First-principles data

ordered Cs$_{2}$CaCl$_{2}$I$_{0.5}$Br$_{1.5}$ (Amm2, orthorhombic), uniaxially strained by +0.5% along [010]; DFT-HSE06; longest distance from Cl to its first shell of neighbours: 2.738 Å; mean transverse strain: -0.132 %